Zr2TaWN2 (P4mm) by PBEsol → single-crystal elastic constant C33 217.1 GPa, single-crystal elastic constant C44 45.42 GPa, Poisson's ratio νH in the Hill approximation 0.325, polycrystalline P-wave velocity 4.853 km/s, isotropic aggregate VS 2.469 km/s, Debye temperature from elastic wave velocities 338.2 K
beta-Mg3As2 (P-3m1) by LDA → single-crystal elastic constant C33 97.03 GPa, single-crystal elastic constant C44 28.22 GPa, Poisson's ratio νH in the Hill approximation 0.306, polycrystalline P-wave velocity 5.120 km/s, isotropic aggregate VS 2.707 km/s, Debye temperature from elastic wave velocities 328.6 K
delafossite LaCuO2 (R-3m) by LDA → single-crystal elastic constant C33 217.6 GPa, single-crystal elastic constant C44 9.84 GPa, Poisson's ratio νH in the Hill approximation 0.396
tetragonal Ti2NbCN2 (I4/mmm, #139) by r²SCAN → single-crystal elastic constant C33 655.3 GPa, single-crystal elastic constant C44 177.6 GPa, direction-averaged Drude plasma frequency 6.421 eV, in-plane Drude plasma frequency 7.344 eV, (ρλ)_avg over directions 8.518 10⁻¹⁶ Ω m², (ρλ)_ab 6.599 10⁻¹⁶ Ω m²
tetragonal HfZr2NbN4 (I-4m2, #119) by PBEsol → single-crystal elastic constant C33 634.5 GPa, single-crystal elastic constant C44 116.5 GPa, Poisson's ratio νH in the Hill approximation 0.263, polycrystalline P-wave velocity 7.355 km/s, isotropic aggregate VS 4.173 km/s, Debye temperature from elastic wave velocities 614.5 K
tetragonal Ga2PSb (I-42d, #122) by PBEsol → single-crystal elastic constant C33 102.4 GPa, single-crystal elastic constant C44 52.47 GPa, Poisson's ratio νH in the Hill approximation 0.244, Vickers hardness predicted by an empirical model 6.176 GPa, polycrystalline P-wave velocity 4.876 km/s, isotropic aggregate VS 2.838 km/s
rhombohedral NaYSe2 (R-3m, #166) by PBEsol → single-crystal elastic constant C33 58.33 GPa, single-crystal elastic constant C44 23.46 GPa, Poisson's ratio νH in the Hill approximation 0.236, polycrystalline P-wave velocity 4.136 km/s, isotropic aggregate VS 2.431 km/s, Debye temperature from elastic wave velocities 274.6 K
ScAlN2 (P3m1), +1.6% biaxial strain in the (0001) plane by PBEsol → single-crystal elastic constant C33 121.0 GPa, single-crystal elastic constant C44 89.77 GPa, ΔE vs. the undeformed cell 3.204 meV/atom, direction-averaged in-plane stress σip (positive for tension) 2.403 GPa, Poisson's ratio νH in the Hill approximation 0.333, polycrystalline P-wave velocity 7.848 km/s